Simulation summary

r2SCAN+rVV10 predicts that monoclinic Bi2 Pu1 Te6 Tl3 in C2/m has a maximum local spin magnetic moment μ_spin within a sphere of 4.99 μ_B.